Computed values

β-SrSi2 in I4_1/amd; DFT (r2SCAN); elastic shear modulus 42 GPa; tensile modulus 101 GPa
Ti3Ru2Ir in P4/mmm; DFT (r2SCAN); elastic shear modulus 91.7 GPa; tensile modulus 243 GPa; Poisson's ratio 0.33; crystal density 10.2 g/cm3; inverse volume compressibility 234 GPa; universal elastic anisotropy (A_U) 0.34
BaGeWO6 in P-31c; DFT (r2SCAN); elastic shear modulus 42.5 GPa; tensile modulus 112 GPa; Poisson's ratio 0.32; crystal density 6.21 g/cm3; inverse volume compressibility 94.9 GPa; universal elastic anisotropy (A_U) 1.8
LiNbO3-type ZnSnO3 in R3c; DFT (r2SCAN); elastic shear modulus 84 GPa; tensile modulus 221 GPa
La2Pd4AlSn in P-3m1; DFT (r2SCAN); elastic shear modulus 30.0 GPa; tensile modulus 80.9 GPa; Poisson's ratio 0.35; crystal density 8.19 g/cm3; inverse volume compressibility 86.4 GPa; universal elastic anisotropy (A_U) 0.13
La2Ir4Ga3Sn in P-4m2; DFT (r2SCAN); elastic shear modulus 36.5 GPa; tensile modulus 101 GPa; Poisson's ratio 0.38; crystal density 11.6 g/cm3; inverse volume compressibility 141 GPa; universal elastic anisotropy (A_U) 0.02
Sc2PtIn in P4/mmm; DFT (r2SCAN); elastic shear modulus 28.5 GPa; tensile modulus 77.3 GPa; Poisson's ratio 0.36; crystal density 8.23 g/cm3; inverse volume compressibility 87.6 GPa; universal elastic anisotropy (A_U) 6.7
La8GaSb5 in I-4; r²SCAN+rVV10; elastic shear modulus 27.6 GPa; tensile modulus 71.0 GPa; Poisson's ratio 0.29; crystal density 6.62 g/cm3; inverse volume compressibility 56.1 GPa; universal elastic anisotropy (A_U) 0.25
Y4Fe3B6 in C2/m; DFT (r2SCAN); elastic shear modulus 43.7 GPa; tensile modulus 115 GPa; Poisson's ratio 0.31; crystal density 5.40 g/cm3; inverse volume compressibility 99.4 GPa; universal elastic anisotropy (A_U) 24
LiYCu2P2 in P-3m1; DFT (r2SCAN); elastic shear modulus 61.9 GPa; tensile modulus 152 GPa; Poisson's ratio 0.23; crystal density 5.27 g/cm3; inverse volume compressibility 89.1 GPa; universal elastic anisotropy (A_U) 1.4
Ba(O2)3 in C2/c; DFT (r2SCAN); elastic shear modulus 9.3 GPa; tensile modulus 24.8 GPa; Poisson's ratio 0.33; crystal density 3.40 g/cm3; inverse volume compressibility 23.6 GPa; universal elastic anisotropy (A_U) 4.4
Y5AgTe4 in I4/m; r²SCAN+rVV10; elastic shear modulus 33.7 GPa; tensile modulus 85.9 GPa; Poisson's ratio 0.28; crystal density 6.19 g/cm3; inverse volume compressibility 63.8 GPa; universal elastic anisotropy (A_U) 1.8
Nb3N in Pnma; DFT (r2SCAN); elastic shear modulus 99.0 GPa; tensile modulus 256 GPa; Poisson's ratio 0.29; crystal density 8.04 g/cm3; inverse volume compressibility 207 GPa; universal elastic anisotropy (A_U) 1.4
Cs2LiRuI6 in P-3m1; r²SCAN+rVV10; elastic shear modulus 6 GPa; tensile modulus 16 GPa
ZnInAlO4 in Cmcm; DFT (r2SCAN); elastic shear modulus 69.8 GPa; tensile modulus 185 GPa; Poisson's ratio 0.32; crystal density 5.59 g/cm3; inverse volume compressibility 172 GPa; universal elastic anisotropy (A_U) 0.92
CsRbSnSiTe4 in P2_1/c; r²SCAN+rVV10; elastic shear modulus 8 GPa; tensile modulus 21 GPa